Simulation summary

Q: What does r2SCAN+rVV10 give for amorphous 65Al2O3-35Ta2O5 (mol%) (remark: a learned potential made the glass)?
A: The vibrational entropy at room temperature is 1.95 k_B per atom and the zero-point vibrational energy is 83.1 meV per atom.

Q: What does r2SCAN give for Pd3AuAl2 (space group P21/m, No. 11)?
A: The energy above the ground-state hull is 0.0 meV per atom, the cohesive energy of the solid is 4.56 eV/atom, the N(EF) is 0.22 per eV per atom, the band value of the electronic specific heat coefficient is 3.06 mJ/(mol K²), the density ρ is 10.66 g cm⁻³ and the E_form (SOC) is -0.745 eV/atom.

Task: estimate the r2SCAN result for RhPt3Ge4 (space group Pm, No. 6).
Answer: energy above the ground-state hull 0.0 meV per atom, cohesive energy of the solid 5.28 eV/atom, N(EF) 0.27 per eV per atom, band value of the electronic specific heat coefficient 5.12 mJ/(mol K²), density ρ 12.69 g cm⁻³ and E_form (SOC) -0.502 eV/atom

Task: estimate the r2SCAN result for LaCuOS (space group P4/nmm, No. 129).
Answer: vibrational entropy S_vib at T = 50 K 16.0 J/(mol K), vibrational entropy S_vib at T = 100 K 45.2 J/(mol K), vibrational entropy S_vib at T = 200 K 92.8 J/(mol K), vibrational entropy S_vib at T = 298 K 127.2 J/(mol K), vibrational entropy S_vib at T = 600 K 192.8 J/(mol K) and vibrational entropy S_vib at T = 1000 K 242.8 J/(mol K)

Task: estimate the PBEsol+DMFT result for Hf6CoSe2 (space group P-62m, No. 189) (+0.8% axial strain in the [1-100] direction).
Answer: Sommerfeld parameter γ 11.268 mJ/(mol K²)

Task: estimate the PBEsol+DMFT result for ZrVB4 (space group P6/mmm, No. 191) (2:2 superlattice).
Answer: Sommerfeld parameter γ 3.858 mJ/(mol K²)

Q: What does r2SCAN give for Ba5In3 (space group P4/ncc, No. 130)?
A: The energy above the ground-state hull is 20 meV per atom, the cohesive energy of the solid is 2.63 eV/atom, the N(EF) is 0.85 per eV per atom, the band value of the electronic specific heat coefficient is 16.00 mJ/(mol K²) and the density ρ is 4.65 g cm⁻³.

Task: estimate the r2SCAN result for half-Heusler MgPdSb.
Answer: Cp at room temperature 73.8 J/(mol K), specific heat (300 K) 0.292 kJ/(kg K) and electronic part of the specific heat 0.9 J/(mol K)

Task: estimate the PET-OMAD-S (machine-learned potential) result for WGe3O8 (space group Immm, No. 71).
Answer: average linear thermal expansion coefficient at room temperature 8.307 10⁻⁶/K, Grüneisen parameter at room temperature 1.563, Cp at room temperature 228.5 J/(mol K) and S(298.15 K) 202.1 J/(mol K)

Q: What does r2SCAN+U give for CaCu3Fe2Sb2O12 (space group Pn-3, No. 201)?
A: The vibrational entropy S_vib at T = 50 K is 14 J/(mol K), the vibrational entropy S_vib at T = 100 K is 76 J/(mol K), the vibrational entropy S_vib at T = 200 K is 230 J/(mol K), the vibrational entropy S_vib at T = 298 K is 366 J/(mol K), the vibrational entropy S_vib at T = 600 K is 668 J/(mol K) and the vibrational entropy S_vib at T = 1000 K is 910 J/(mol K).

Q: What does PBEsol+DMFT give for ZrVW (space group Imma, No. 74)?
A: The Sommerfeld parameter γ is 10.374 mJ/(mol K²).

Task: estimate the r2SCAN result for Ba2MgAu6Al (space group R-3m, No. 166).
Answer: energy above the ground-state hull 83 meV per atom, cohesive energy of the solid 3.63 eV/atom, N(EF) 0.40 per eV per atom, band value of the electronic specific heat coefficient 9.5 mJ/(mol K²), density ρ 9.97 g cm⁻³ and E_form (SOC) -0.636 eV/atom

Task: estimate the r2SCAN result for VMoRhPt (space group Pmmm, No. 47).
Answer: energy above the ground-state hull 31 meV per atom, cohesive energy of the solid 5.76 eV/atom, N(EF) 0.52 per eV per atom, band value of the electronic specific heat coefficient 4.92 mJ/(mol K²), density ρ 12.97 g cm⁻³ and E_form (SOC) -0.405 eV/atom

Task: estimate the PBEsol+DMFT result for the ZrTiFe2 (1 1 0) surface (space group P4/mmm, No. 123) (thickness t = 8.5 Å).
Answer: Sommerfeld parameter γ 16.532 mJ/(mol K²)

Q: What does r2SCAN give for VNi4Al3 (space group P4/mmm)?
A: The energy above the ground-state hull is 30 meV per atom, the cohesive energy of the solid is 4.79 eV/atom, the N(EF) is 0.53 per eV per atom, the band value of the electronic specific heat coefficient is 10.00 mJ/(mol K²) and the density ρ is 6.41 g cm⁻³.

Task: estimate the r2SCAN, harmonic, at constant volume result for Ca4ZnO5 (space group R-3m, No. 166).
Answer: r2SCAN harmonic phonon heat capacity at 298 K 209 J/(mol K)

Q: What does PBEsol give for W3Ti (space group P4/mmm, No. 123)?
A: The lowest q = 0 optical phonon frequency ν_opt (minus sign if imaginary) is 140.8 cm^-1, the average linear thermal expansion coefficient at room temperature is 5.410 10⁻⁶/K, the Grüneisen parameter at room temperature is 1.695, the Cp at room temperature is 96.32 J/(mol K) and the S(298.15 K) is 127.12 J/(mol K).

Task: estimate the PBEsol+DMFT result for TiMoIr2Co4 (space group Amm2).
Answer: Sommerfeld parameter γ 21.240 mJ/(mol K²)

Q: What does r2SCAN+rVV10, harmonic give for PbCu2CdTe3S (space group Cm, No. 8)?
A: The band-edge frequency ratio f_upper/f_lower of the first phononic bandgap calculated with r2SCAN (1 if no gap exists) is 1.44, the zero-point energy (r2SCAN) is 22.8 meV per atom and the phonon entropy at 298 K calculated with r2SCAN is 347.2 J/(mol K).

Q: What does r2SCAN give for Ta4CoB (space group P4/mcc, No. 124)?
A: The energy above the ground-state hull is 60 meV per atom, the cohesive energy of the solid is 7.46 eV/atom, the N(EF) is 0.65 per eV per atom, the band value of the electronic specific heat coefficient is 9.18 mJ/(mol K²), the density ρ is 15.18 g cm⁻³ and the E_form (SOC) is -0.350 eV/atom.

Task: estimate the r2SCAN result for L12 LaSn3 (space group Pm-3m).
Answer: isochoric molar heat capacity at 50 K 63.6 J/(mol K), isochoric molar heat capacity at 100 K 87.6 J/(mol K), isochoric molar heat capacity at 200 K 96.4 J/(mol K), isochoric molar heat capacity at 298 K 98.4 J/(mol K), isochoric molar heat capacity at 600 K 99.2 J/(mol K) and isochoric molar heat capacity at 1000 K 99.6 J/(mol K)

Q: What does r2SCAN give for La3YCo2 (space group C2/m, No. 12)?
A: The energy above the ground-state hull is 123 meV per atom, the cohesive energy of the solid is 4.18 eV/atom, the N(EF) is 0.95 per eV per atom, the band value of the electronic specific heat coefficient is 13.38 mJ/(mol K²) and the density ρ is 6.02 g cm⁻³.

Q: What does r2SCAN give for La5AuZn2 (space group I4/mcm, No. 140)?
A: The energy above the ground-state hull is 42 meV per atom, the cohesive energy of the solid is 3.62 eV/atom, the N(EF) is 1.07 per eV per atom, the band value of the electronic specific heat coefficient is 20.24 mJ/(mol K²), the density ρ is 7.18 g cm⁻³ and the E_form (SOC) is -0.379 eV/atom.

Task: estimate the PBEsol+DMFT result for TaIrRhZn (space group I-4m2, No. 119) (+0.75% axial strain in the [001] direction).
Answer: Sommerfeld parameter γ 2.864 mJ/(mol K²)

Task: estimate the r2SCAN+rVV10 result for Co2VTe6 (space group C2/m).
Answer: energy above the ground-state hull 82 meV per atom, cohesive energy of the solid 3.55 eV/atom, N(EF) 0.37 per eV per atom, band value of the electronic specific heat coefficient 7.92 mJ/(mol K²), density ρ 7.09 g cm⁻³ and E_form (SOC) -0.225 eV/atom

Task: estimate the r2SCAN+U result for ZnV3O8 (space group Iba2).
Answer: isochoric molar heat capacity at 50 K 29 J/(mol K), isochoric molar heat capacity at 100 K 89 J/(mol K), isochoric molar heat capacity at 200 K 173 J/(mol K), isochoric molar heat capacity at 298 K 217 J/(mol K), isochoric molar heat capacity at 600 K 270 J/(mol K) and isochoric molar heat capacity at 1000 K 288 J/(mol K)

Q: What does r2SCAN give for Pd8Cu2Ge (space group C2/m)?
A: The energy above the ground-state hull is 37 meV per atom, the cohesive energy of the solid is 4.22 eV/atom, the N(EF) is 0.66 per eV per atom, the band value of the electronic specific heat coefficient is 16.9 mJ/(mol K²) and the density ρ is 11.08 g cm⁻³.

Task: estimate the r2SCAN result for Tm3Ir3Ga8 (space group Immm, No. 71) (remark: 4f levels left out).
Answer: energy above the ground-state hull 64 meV per atom, N(EF) 0.42 per eV per atom, band value of the electronic specific heat coefficient 13.9 mJ/(mol K²), density ρ 11.1 g cm⁻³ and E_form (SOC) -0.734 eV/atom

Task: estimate the r2SCAN result for Mg3Ga4Al4 (space group Immm, No. 71).
Answer: energy above the ground-state hull 74 meV per atom, cohesive energy of the solid 2.84 eV/atom, N(EF) 0.31 per eV per atom, band value of the electronic specific heat coefficient 8.1 mJ/(mol K²) and density ρ 3.74 g cm⁻³

Q: What does r2SCAN, harmonic give for B2 RuAl (space group Pm-3m, No. 221) (element: Ru)?
A: The band-edge frequency ratio f_upper/f_lower of the first phononic bandgap calculated with r2SCAN (1 if no gap exists) is 1.3, the zero-point energy (r2SCAN) is 44.5 meV per atom, the phonon entropy at 298 K calculated with r2SCAN is 49.8 J/(mol K), the centroid of the Ru-projected phonon DOS calculated with r2SCAN is 176 cm^-1, the ruthenium mean force constant ⟨F⟩ calculated with r2SCAN is 211 N/m and the RMS displacement of Ru along one axis at 0 K (r2SCAN) is 0.0327 Å.

Task: estimate the r2SCAN result for Ca2ZrS4 (space group Pbam, No. 55).
Answer: isochoric molar heat capacity at 50 K 35.7 J/(mol K), isochoric molar heat capacity at 100 K 93.1 J/(mol K), isochoric molar heat capacity at 200 K 144.9 J/(mol K), isochoric molar heat capacity at 298 K 160.3 J/(mol K), isochoric molar heat capacity at 600 K 170.8 J/(mol K) and isochoric molar heat capacity at 1000 K 172.9 J/(mol K)

Task: estimate the r2SCAN result for Ca3Mn2N4 (space group C2/m, No. 12).
Answer: energy above the ground-state hull 44 meV per atom, cohesive energy of the solid 4.46 eV/atom, N(EF) 0.31 per eV per atom, band value of the electronic specific heat coefficient 6.57 mJ/(mol K²) and density ρ 3.73 g cm⁻³